Calculations on Cu2Mn2O7 [C2/c] with r2SCAN+U yield a hole effective mass along a direction 3° from [101] of 8.2 m_0, a m*_h,b of 8.2 m_0 and a hole effective mass along a direction 16° from [10−1] of 30 m_0. With r2SCAN, we obtain for Zr2Fe3Al [P63/mmc] a V_zz(Al) of -1.36 ×10²¹ V/m², an asymmetry parameter η of the Al EFG tensor of 0.00, an abs(C_Q) for Al of 4.81 MHz and a frequency of the uppermost Al NQR line of 1.44 MHz. Calculations on UNi [I2_13, no. 199] with r2SCAN yield a shear modulus G of 73 GPa and a tensile modulus of 192 GPa. With PBEsol, we obtain for AlNbO4 [I4_1md, no. 109] (sheared by +2.25% between the [001] and [100] axes) an E_strain of 1.782 meV per atom and a shear stress of 2.460 GPa. With r2SCAN, we obtain for YNi4Pd [F-43m] an average Bader volume of Y of 13.0 Å3, an average Bader volume of Ni of 12.6 Å3 and an average Bader volume of Pd of 17.9 Å3. With r2SCAN with HSE06 band edges, we obtain for V_Ba in double perovskite Ba2TmNbO6 (remark: further charges may be stable; 4f levels left out) a (+2/0) defect level above the top of the valence band of 0.39 eV, a (+2/0) defect level below the bottom of the conduction band of 4.11 eV, a (0/-1) defect level above the top of the valence band of 0.48 eV, a (0/-1) defect level below the bottom of the conduction band of 4.02 eV, a (-1/-2) defect level above the top of the valence band of 0.64 eV and a (-1/-2) defect level below the bottom of the conduction band of 3.85 eV. Calculations on CuGaP [P6_3/mmc, no. 194] with r2SCAN+rVV10 yield a net magnetization of 0.00 Bohr magnetons per atom. With r2SCAN, we obtain for a Zr2Pd/diamond(001) stack an interface energy E_int of 2.45 J/m^2.